DFT results

Q: What does r²SCAN give for orthorhombic CuKO4P (Cmce, #64) (at 300 K)?
A: The third- to second-order force ratio F_3/F_2 in percent at classical thermal displacements is 15, the percent 4-phonon contribution to τ⁻¹ of heat-carrying phonons is 17 and the percentage contribution of tunneling to thermal conductivity is 13.

Q: What does r²SCAN give for tetragonal CaCuO10Si4 (P4/ncc, #130) (at 300 K)?
A: The third- to second-order force ratio F_3/F_2 in percent at classical thermal displacements is 13.

Task: estimate the r2SCAN+rVV10 result for triclinic PdS6Ti2 (P-1, #2) (at 300 K).
Answer: third- to second-order force ratio F_3/F_2 in percent at classical thermal displacements 17, percent 4-phonon contribution to τ⁻¹ of heat-carrying phonons 7 and percentage contribution of tunneling to thermal conductivity 2

Task: estimate the r2SCAN+U result for orthorhombic Ni4O5Zn (Immm, #71) (at 300 K).
Answer: third- to second-order force ratio F_3/F_2 in percent at classical thermal displacements 17, percent 4-phonon contribution to τ⁻¹ of heat-carrying phonons 8 and percentage contribution of tunneling to thermal conductivity 3

Q: What does r²SCAN give for tetragonal BaFGaO4Sr2 (I4/mcm, #140) (at 600 K)?
A: The third- to second-order force ratio F_3/F_2 in percent at classical thermal displacements is 24, the percent 4-phonon contribution to τ⁻¹ of heat-carrying phonons is 15 and the percentage contribution of tunneling to thermal conductivity is 31.

Task: estimate the r2SCAN+rVV10 result for Bi2Sb2Te3Se3 (R3m) (at 300 K).
Answer: third- to second-order force ratio F_3/F_2 in percent at classical thermal displacements 20, percent 4-phonon contribution to τ⁻¹ of heat-carrying phonons 7 and percentage contribution of tunneling to thermal conductivity 14

Task: estimate the r²SCAN result for monoclinic FeS5U2 (C2/c, #15) (at 300 K).
Answer: third- to second-order force ratio F_3/F_2 in percent at classical thermal displacements 17, percent 4-phonon contribution to τ⁻¹ of heat-carrying phonons 5 and percentage contribution of tunneling to thermal conductivity 10

Q: What does r²SCAN give for Be2GeSiAs4 (I-4) (at 300 K)?
A: The third- to second-order force ratio F_3/F_2 in percent at classical thermal displacements is 15, the percent 4-phonon contribution to τ⁻¹ of heat-carrying phonons is 6 and the percentage contribution of tunneling to thermal conductivity is 0.00.

Task: estimate the r²SCAN result for monoclinic Ag2Ga2GeO6 (C2/m, #12) (at 300 K).
Answer: third- to second-order force ratio F_3/F_2 in percent at classical thermal displacements 14, percent 4-phonon contribution to τ⁻¹ of heat-carrying phonons 13 and percentage contribution of tunneling to thermal conductivity 3

Task: estimate the r²SCAN result for tetragonal InMgO4Rh (P4122, #91) (at 600 K).
Answer: third- to second-order force ratio F_3/F_2 in percent at classical thermal displacements 22, percent 4-phonon contribution to τ⁻¹ of heat-carrying phonons 6 and percentage contribution of tunneling to thermal conductivity 5

Q: What does r2SCAN+U give for monoclinic NiO6SeZn2 (C2/c, #15) (at 600 K)?
A: The third- to second-order force ratio F_3/F_2 in percent at classical thermal displacements is 20, the percent 4-phonon contribution to τ⁻¹ of heat-carrying phonons is 10 and the percentage contribution of tunneling to thermal conductivity is 10.

Task: estimate the r²SCAN result for Sr2OsH6 (Fm-3m) (at 300 K).
Answer: third- to second-order force ratio F_3/F_2 in percent at classical thermal displacements 19 and percentage contribution of tunneling to thermal conductivity 1

Task: estimate the r²SCAN result for hexagonal C3FLa2NaO9 (P-6m2, #187) (at 300 K).
Answer: third- to second-order force ratio F_3/F_2 in percent at classical thermal displacements 13

Task: estimate the r²SCAN result for tetragonal BeMgSe2 (I-42d, #122) (at 300 K).
Answer: third- to second-order force ratio F_3/F_2 in percent at classical thermal displacements 19, percent 4-phonon contribution to τ⁻¹ of heat-carrying phonons 7 and percentage contribution of tunneling to thermal conductivity 1

Q: What does r2SCAN+rVV10 give for tetragonal AgCu2NbSe4 (P-42m, #111) (at 600 K)?
A: The third- to second-order force ratio F_3/F_2 in percent at classical thermal displacements is 28, the percent 4-phonon contribution to τ⁻¹ of heat-carrying phonons is 28 and the percentage contribution of tunneling to thermal conductivity is 5.

Task: estimate the r2SCAN+rVV10 result for monoclinic SSe2 (P21, #4) (at 300 K).
Answer: third- to second-order force ratio F_3/F_2 in percent at classical thermal displacements 19, percent 4-phonon contribution to τ⁻¹ of heat-carrying phonons 19 and percentage contribution of tunneling to thermal conductivity 4